Ba₄LaSe₅ [I4/mmm, #139]; r²SCAN+rVV10; bulk modulus K 46 GPa